DFT results

Task: estimate the r2SCAN+rVV10 result for ordered ZnTe0.5Se0.5 (Cm, monoclinic).
Answer: ratio of bulk to shear moduli (K/G) 2.17, longitudinal sound velocity v_L 4.14 km/s, v_t 2.21 km/s, mean sound velocity v_m 2.47 km/s, θ_D 251 K and theoretical minimum κ_L 0.56 W m-1 K-1

Task: estimate the r2SCAN meta-GGA result for La2Ir2Zn3 (C2/m) (remark: metallic, and in good metals electrons carry most of the heat).
Answer: ratio of bulk to shear moduli (K/G) 2.76, longitudinal sound velocity v_L 3.80 km/s, v_t 1.88 km/s, mean sound velocity v_m 2.11 km/s, θ_D 230 K and theoretical minimum κ_L 0.57 W m-1 K-1